Computed values

With DFT (r2SCAN), we obtain for CuAsF5 [P21] a conventional cell volume of 200.5 Å³ and a number of formula units Z of 2. With DFT (LDA), we obtain for Cd3Zn2S5 [I-4m2] a unit-cell volume of 433.2 Å³ and a number of formula units Z of 2. Calculations on LaSc3InN5 [P3] with DFT (r2SCAN) yield a cell volume V of 1090 Å³ and a number of atoms in the cell of 80. With DFT (PBE), we obtain for FeRu3PtNi3 [P-4m2] a cell volume V of 101.7 Å³ and a number of formula units Z of 1. Calculations on Pb2CaMoO6 [C2/m] with hybrid DFT (HSE06) yield a cell volume (Z = 2) of 283.7 Å³. With DFT (r2SCAN), we obtain for TiRh2 [Pnma] a cell volume (12 atoms) of 170.8 Å³. Calculations on SrBeSbH [P3m1] with r2SCAN+rVV10 yield a volume of the conventional unit cell (4 atoms) of 76.18 Å³. With DFT (r2SCAN), we obtain for ordered AlSb0.125As0.875 [F-43m] a cell volume V (64 atoms) of 1515 Å³ and a volume per atom of 23.67 Å³. Calculations on TaVO5 [Pm] with PET-OMat-S (machine-learned potential) yield a cell volume of 90.94 Å³ and a number of atoms in the cell of 7. With DFT (r2SCAN), we obtain for Co2Ni9 [Cmcm] a unit cell volume of 467.3 Å³ and a number of atoms in the cell of 44. Calculations on NaCo3CrS5 [R3m] with DFT (r2SCAN) yield a unit-cell volume (hexagonal axes, Z = 6) of 1076 Å³. With HSE12s, we obtain for MnNiSe2O8 [P-3m1] (remark: not the ground state) a volume of the unit cell (Z = 1) of 152.6 Å³. With hybrid DFT (HSE06), we obtain for CsNb3O8 [P-1] a conventional cell volume of 838.6 Å³, a number of formula units Z of 4 and a volume per atom of 17.47 Å³. Calculations on Li6Mn3Sn5O16 [Pc] with r2SCAN+U yield a conventional cell volume of 691.2 Å³, a number of formula units Z of 2 and a volume per atom of 11.52 Å³. Calculations on In5NP4 [I-4] with DFT (r2SCAN) yield a unit-cell volume (Z = 2) of 466.3 Å³ and a volume per atom of 23.31 Å³. Calculations on GaAl2AsSb2 [Cm] with DFT (PBEsol) yield a unit cell volume of 322.3 Å³ and a number of atoms in the cell of 12. Calculations on tungsten trioxide [P4/nmm] with DFT (LDA) yield a unit cell volume (8 atoms) of 108.9 Å³. With DFT (PBE), we obtain for DyV2Ni10 [Immm] a unit cell volume of 319.5 Å³ and a number of formula units Z of 2. Calculations on KHfH5 [P4/n] with DFT (PBE) yield a cell volume (Z = 2) of 151.3 Å³. Calculations on Ni2SbTe [P-3m1] with DFT (r2SCAN) yield a unit cell volume (8 atoms) of 141.5 Å³ and a volume per atom of 17.69 Å³. Calculations on MnCoFe6Ni16 [Cmmm] with DFT (r2SCAN) yield a cell volume of 527.5 Å³ and a number of atoms in the cell of 48. With DFT (r2SCAN), we obtain for Cr4GaGeN2 [P-6m2] a volume of the conventional unit cell (Z = 1) of 93.76 Å³. Calculations on W2RuPd2Si4 [P3m1] with OFR2 yield a unit cell volume of 146.5 Å³ and a number of formula units Z of 1. Calculations on Zr4Cd [I4/mmm] with SG4 yield a unit cell volume of 218.5 Å³ and a number of atoms in the cell of 10.